Simulation summary

| formula | symmetry | method | remark | energy relative to the R3m order [meV/atom] |
|---|---|---|---|---|
| Be3ZnTe3S | Ima2 | PBEsol+D3(BJ) | doubtful: it includes the strain energy of another functional's geometry | 5.130 |